Simulation summary

With r2SCAN+rVV10, harmonic, we obtain for LiScTeSe (space group P3m1) a maximum phonon frequency (dispersion-corrected r2SCAN) of 429 cm^-1, a largest imaginary phonon frequency (r2SCAN, given as negative, 0 if none) of 0 cm^-1 and a lowest optical phonon frequency ω_opt(Γ) in r2SCAN (< 0 if imaginary) of 95 cm^-1.